DFT results

Sr2OBrI (space group C2/m, no. 12) by AM05 → electron effective mass 0.35 electron masses
monoclinic Ga2S3 (space group Cc, no. 9), holes by r2SCAN with spin–orbit coupling → highest power factor over relaxation time (300 K) 14 ×10¹⁰ W/(m K² s), highest power factor over relaxation time (600 K) 22 ×10¹⁰ W/(m K² s), highest power factor over relaxation time (900 K) 26 ×10¹⁰ W/(m K² s)
face-centered cubic Au, -2.4% uniaxial strain along [110] by DFT-LDA → density of states within about 0.2 eV of the Fermi level 0.281 states/eV per atom, mean Fermi velocity 13.50 10⁵ m/s
Au8Ag (space group I4/mmm, no. 139), +0.5% uniaxial strain along [110] by r²SCAN (remark: doubtful) → density of states within about 0.2 eV of the Fermi level 0.238 states/eV per atom